Calculated properties

When NaTlCa2Cl8 (P2/m, No. 10) is calculated with r²SCAN+SOC, the valence-band spin splitting is 0.00 meV, the k-linear spin-splitting coefficient of the valence band is 0.00 eV Å, the conduction-band spin splitting is 0.00 meV and the conduction band spin splitting parameter α_c is 0.00 eV Å.

We ran r²SCAN+SOC on C6H6Br2O3 (C2/c, No. 15) and found that its valence-band spin splitting is 0.00 meV, its k-linear spin-splitting coefficient of the valence band is 0.00 eV Å, its conduction-band spin splitting is 0.00 meV and its conduction band spin splitting parameter α_c is 0.00 eV Å.

We ran r²SCAN+SOC on CsAu2PS4 (I222) and found that its valence-band spin splitting is 39 meV, its k-linear spin-splitting coefficient of the valence band is 0.29 eV Å and its conduction-band spin splitting is 62 meV.

When Sr3Sc2O5Br2 (I4/mmm) is calculated with r²SCAN+SOC, the valence-band spin splitting is 0.00 meV, the k-linear spin-splitting coefficient of the valence band is 0.00 eV Å, the conduction-band spin splitting is 0.00 meV and the conduction band spin splitting parameter α_c is 0.00 eV Å.